Crystal  Space group  System  Functional  avg. surface energy γ$_{s}$ [J/m2]  Half the trace of the mean surface stress tensor (tensile positive) [N/m]
TlCrO3  Pnma  (010) surface, ending in O over Cr and, on the other side, ending in TlO over O  r2SCAN+U  1.35  1.4
Sn$_{6}$Mn$_{6}$Tb  P6/mmm, hexagonal  (10$\bar{1}$0) face, outermost layer TbMn$_{2}$Sn$_{2}$, subsurface 2 Sn and, on the other side, outermost layer 2 Sn, subsurface 4 Mn  r2SCAN  0.90  0.9
Al$_{9}$Fe$_{2}$Ba  P6/mmm, hexagonal  (10$\bar{1}$0) face, outermost layer BaAl, subsurface 2 Al and, on the other side, outermost layer 2 Al, subsurface Fe  r2SCAN  1.29  0.6
Ag3Ga2AlSe6  I-4  (103) surface, ending in 3 Se over GaAl2 and, on the other side, ending in 3 Ag over 3 Se, 3 Ag, 3 Se and 3 Ga  r2SCAN  0.39  0.0
PtFe$_{4}$  I4/m, tetragonal  (110) face, outermost layer Fe, subsurface Fe and, on the other side, outermost layer Fe, subsurface Pt  r2SCAN  2.42  2.7
IrCo$_{2}$O$_{6}$  P4$_{2}$/mnm, tetragonal  (001) face, outermost layer CoO$_{2}$, subsurface IrO$_{2}$  r2SCAN+U  1.75  -1.6
V$_{6}$CuO$_{15}$  P$\bar{1}$, triclinic  (001) face, outermost layer Cu, subsurface 2 O and, on the other side, outermost layer 2 V, subsurface O, O, O, O, O, O, O, O, 2 V, Cu, 2 O, 2 O, 2 O, 2 V and V$_{2}$O$_{2}$  r2SCAN  0.78  0.2
CuGePS  R3m, rhombohedral  (0001) face, outermost layer Cu, subsurface S and, on the other side, outermost layer P, subsurface Ge  r2SCAN  0.54  -0.5